formula, space group, case, functional, remark, surface energy [J/m2]
(1 1 -1)-oriented Ti4CN surface, "P2_1/c, monoclinic", terminated by Ti over Ti2CN, r²SCAN, -, 2.64
Bi2UO6, P21/c, (101) surface, r²SCAN, -, 0.72
(1 1 1)-oriented GaMg3 surface, "Pm-3m, cubic", thickness t = 12.5 Å, LDA, doubtful: it includes the strain energy of another functional's geometry, 0.69
(0 0 1)-oriented PbAl7Ga8As15S surface, "Cm, monoclinic", -, r²SCAN, -, 0.63